First-principles data

At the r2SCAN meta-GGA level, tetragonal B2 Ce2 Pt5 Rh1 [#139] (remark: doubtful: it includes the strain energy of another functional's geometry) shows an energy of mixing from CeRh3B and CePt3B in the Pm-3m structure of 11.41 meV/atom.